Mg₃Ti₂TaN₆ (#12) / r²SCAN / Bader partial charge averaged over Mg sites 1.72 e / Bader partial charge averaged over Ti sites 2.00 e / Bader partial charge averaged over Ta sites 2.49 e / Bader partial charge averaged over N sites -1.94 e
In4Co (Ibam) / r²SCAN / formation energy 0.01 eV per atom
CaWO4 (I41/a) / r²SCAN+U, of the electrons alone, at long wavelengths / optical anisotropy Δn 0.012 / refr. index 1.898 [measured: size of the birefringence = 0.016 (scheelite, single crystal, at 589 nm), refractive index = 1.926 (scheelite, at 589 nm, mean of highest and lowest indices)]
CaFe2Ti2(PO4)6 (R3) / r²SCAN+U / hull distance 53 meV per atom / ρ 3.10 g/cm3
xenotime-type LuPO₄ / r²SCAN / rms atomic displacement of lutetium per Cartesian direction at 298 K 0.059 angstrom / rms atomic displacement of phosphorus per Cartesian direction at 298 K 0.057 angstrom / rms atomic displacement of oxygen per Cartesian direction at 298 K 0.079 angstrom
Ti4CN2 (Cmcm) / r²SCAN / formation energy -1.43 eV per atom
C₁₂H₂AgBr₂N₄ (#2) / r²SCAN+rVV10 shifted to the HSE06 gap / theoretical absorption onset energy minus bandgap 0.10 eV / threshold energy for direct absorption of 10 per micrometer 0.69 eV / ideal solar cell efficiency for a 0.5 μm thick absorber with direct absorption only 14.4 %
Ta₄NbMo (#12) / r²SCAN / elastic constant C44 44.2 GPa / elastic constant C55 58.8 GPa / elastic constant C66 48.7 GPa / elastic constant C15 10.8 GPa / elastic constant C25 5.1 GPa / elastic constant C35 -14.2 GPa
ZrMnSi₂ (#71), neutral Mn vacancy, 4g site at (0, 0.25, 0), under Mn-rich conditions / r²SCAN / unrelaxed formation energy E_f 2.18 eV / variation of the total magnetic moment 3.3 Bohr magnetons
LiLa₂HO₃ (#71) / r²SCAN / compression modulus 133 GPa
R-3 CaPtF6(01-12) on Fm-3m Mg2Ge(110) / r²SCAN+rVV10 / separation work 4.04 J/m² / smallest cross-interface atomic separation 1.86 angstrom / interface dipole (ID) 1.76 eV
Nb3BeC (Cmcm) / r²SCAN+rVV10 with HSE06's edges / Schottky barrier E_C − E_F at the junction with GaN(10−10) (r2SCAN+rVV10, HSE06-corrected band edges) 1.20 eV / r2SCAN+rVV10 p-type SBH with GaN(10−10) using band edges from HSE06 2.05 eV
RhSn/ZnS (110) contact / r²SCAN with HSE06 band edges (remark: this method failed its lab check) / Schottky barrier to the conduction band 1.73 eV / Schottky barrier to the valence band 1.63 eV
2H-Ge, 600 K / r²SCAN / percentage ratio of third-order to harmonic forces under classical thermal sampling 21 / percent 4-phonon contribution to τ⁻¹ of heat-carrying phonons 16 / coherences' conductivity κ_C as a percentage of total lattice thermal conductivity 0.00
YNbPt₆ (#123) / r²SCAN / average interband ε₂ between 800 and 2500 nm 28
(100) ZnB₂Se₄ surface (#121) / r²SCAN+rVV10 / E_surf 0.37 J/m²
MgNi₄P₂ (#136), neutral Ni antisite on the Mg site, 28-atom simulation cell / GGA-PBEsol / N(E) within ~0.4 eV of E_F 0.560 states/eV per atom
Fe₂AlGe (#225), Co-for-Fe substitution, substituted fraction x = 1/16 / PBEsol+DMFT / largest long-lived d-shell local moment in the paramagnetic state 0.247 Bohr magnetons / largest instantaneous d-shell moment m_inst 1.632 Bohr magnetons
CdB₃O₃(OH)₅·H₂O (#2) / r²SCAN+rVV10 / average Bader volume of Cd 13.7 Å3 / average Bader volume of H 1.8 Å3 / average Bader volume of B 1.3 Å3 / average Bader volume of O 14.9 Å3
V₃Ni₄P₄ (#6) / r²SCAN / theoretical band-gap energy 0.00 eV
RbOH (#11) / r²SCAN / modulus of rigidity 9.5 GPa / E 24.6 GPa / Poisson ratio 0.30 / ρ 3.38 g/cm3 / bulk modulus 20.1 GPa / universal anisotropy index A^U 2.5 [measured: density = 3.203 g/cm³ (284 K)]
Sr₂SiGeO₆ (#123), (1,1) superlattice / HSE06+BSE / R at 589 nm 11.63 % / index of refraction at 589 nm 2.035
Tl₂InP₂S₇ (#12) / r²SCAN+rVV10 / average Bader volume of Tl 29.8 Å3 / average Bader volume of In 15.2 Å3 / average Bader volume of P 10.6 Å3 / average Bader volume of S 28.6 Å3
ZnInF₅·7H₂O (#2) / r²SCAN+rVV10 / atomic volume 8.9 A^3/atom
Pd₅AgAs₂ (#71) / r²SCAN / CIE L* 80 / CIE 1976 a* coordinate 2 / colour coordinate b* 11 / CIE 1976 a,b chroma 11
Co₄NiVS₈ (#160), +3% biaxial strain parallel to (0001) / r²SCAN+rVV10 / maximum local spin moment 2.213 Bohr magnetons
NbCo₄Ru (#216) / r²SCAN / D(E_F) 0.71 per eV per atom
BaSr3Ti2Ge2O12 (P4/mmm), (101) surface / r²SCAN / E_surf 1.08 J/m²
Mn₇IrO₁₆ (#65), gap: HSE06, wavelength: 365, period: 100, width: 30, height: 150 / r²SCAN+U, with independent particles / thin-film refractive index (n) at λ = 365 nm 3.06 / film extinction coefficient at 365 nm 1.54
MnGaGe (#129), (100) in-plane biaxial strain of -3.6%, no out-of-plane cell relaxation / PET-OMat-S (machine-learned potential) / frequency of the lowest Γ-point optical mode (negative values denote imaginary frequencies) 87.33 cm-1
non-crystalline Te₃₁Sb₂₉Ge₂₀Si₂₀ / r²SCAN+rVV10 (remark: a learned potential made the glass) / harmonic phonon specific heat at 100 K 0.181 J/(g K) / harmonic phonon specific heat at 150 K 0.213 J/(g K) / harmonic phonon specific heat at 200 K 0.231 J/(g K) / harmonic phonon specific heat at 250 K 0.240 J/(g K) / harmonic phonon specific heat at 300 K 0.247 J/(g K) / harmonic phonon specific heat at 400 K 0.253 J/(g K)
alpha-Al₂O₃, Si-for-O substitution, at the defect's most favorable μ limit / r²SCAN with HSE06 band edges (remark: further charges may be stable) / E_f(q = +2, E_F = E_VBM) -0.53 eV / E_f(q = +1, E_F = E_VBM) 4.29 eV / E_f(q = 0, E_F = E_VBM) 9.35 eV / E_f(q = -1, E_F = E_VBM) 14.97 eV / E_f(q = -2, E_F = E_VBM) 21.76 eV